{"formula": "orthorhombic Sn4Au4Zr3", "sg": "Immm", "xc": "DFT-r2SCAN", "cell volume (22 atoms) [Å³]": 473.7}
{"formula": "tetragonal ZnBa2", "sg": "I4/mmm", "xc": "DFT-PBEsol", "cell volume (6 atoms) [Å³]": 241.0, "volume per atom [Å³]": 40.17}
{"formula": "monoclinic C26H32N2O13", "sg": "C2", "xc": "r2SCAN+rVV10", "cell volume [Å³]": 1337, "number of atoms in the cell": 146}
{"formula": "tetragonal Sc2CuAuTe4", "sg": "I-42m", "xc": "r2SCAN+SOC", "cell volume (16 atoms) [Å³]": 505.6}
{"formula": "cubic Sn4MgLi7Na4", "sg": "P-43m", "xc": "DFT-r2SCAN", "cell volume [Å³]": 331.5, "number of atoms in the cell": 16}
{"formula": "zinc-blende GaP", "sg": "F-43m", "xc": "DFT-PBE", "cell volume (Z = 4) [Å³]": 167.1, "volume per atom [Å³]": 20.89}
{"formula": "orthorhombic Ag2CsF7", "sg": "Cmce", "xc": "DFT-r2SCAN", "cell volume [Å³]": 654.8, "number of atoms in the cell": 40}
{"formula": "SrIn2NpF8", "sg": "Pmmm", "xc": "r2SCAN+U", "cell volume (12 atoms) [Å³]": 212.3, "volume per atom [Å³]": 17.69}
{"formula": "tetragonal SiGe5", "sg": "P-4m2", "xc": "SOGGA", "cell volume [Å³]": 263.9, "number of formula units Z": 2}
{"formula": "rhombohedral Ni3ZnY2", "sg": "R-3m", "xc": "DFT-HSE06", "cell volume (hexagonal axes) [Å³]": 291.3, "number of atoms in the cell": 18}
{"formula": "orthorhombic Sc2Mg2O5", "sg": "Pbam", "xc": "DFT-r2SCAN", "cell volume (Z = 4) [Å³]": 372.2}
{"formula": "hexagonal Pd2AsTe", "sg": "P-6m2", "xc": "DFT-r2SCAN", "cell volume [Å³]": 78.64, "number of formula units Z": 1}